{"formula": "orthorhombic Hf3Ir3Co3AlIn2", "sg": "Imm2, #44", "xc": "HISS", "cell volume V (24 atoms) [Å³]": 381.9}
{"formula": "orthorhombic ScPO4", "sg": "Cmmm, #65", "xc": "DFT (LDA)", "cell volume V (Z = 2) [Å³]": 111.6}
{"formula": "Li2HfCl6", "sg": "R-3", "xc": "optB88-vdW", "cell volume V (hexagonal axes) [Å³]": 595.1, "number of atoms in the cell": 27}
{"formula": "ScPtAu", "sg": "I4mm", "xc": "PET-OMat-S (machine-learned potential)", "cell volume V (6 atoms) [Å³]": 108.2}
{"formula": "cubic Rb2NaAlH6", "sg": "Fm-3m, #225", "xc": "DFT-PBEsol", "cell volume V (Z = 4) [Å³]": 553.1}
{"formula": "tetragonal NbAs", "sg": "I4_1md, #109", "xc": "DFT-PBEsol", "cell volume V (Z = 4) [Å³]": 137.2}
{"formula": "triclinic Ni3(SeO3)3·H2O", "sg": "P-1, #2", "xc": "r2SCAN+U", "cell volume V [Å³]": 442.4, "number of atoms in the cell": 36, "volume per atom [Å³]": 12.29}
{"formula": "orthorhombic LiH2OCl", "sg": "Pmma, #51", "xc": "WC", "cell volume V (Z = 2) [Å³]": 111.1}
{"formula": "monoclinic AgBi2SbTe4", "sg": "P2/m, #10", "xc": "r2SCAN+rVV10", "cell volume V [Å³]": 243.4, "number of atoms in the cell": 8}
{"formula": "PtZnIn", "sg": "F-43m", "xc": "SCAN", "cell volume V (12 atoms) [Å³]": 228.3}
{"formula": "Ba7Sr8VO16", "sg": "R-3m", "xc": "r2SCAN0", "cell volume V (hexagonal axes, Z = 3) [Å³]": 1747}
{"formula": "orthorhombic Sr3CaCu4O8", "sg": "Pmmm, #47", "xc": "r2SCAN+U", "cell volume V [Å³]": 205.4, "number of atoms in the cell": 16}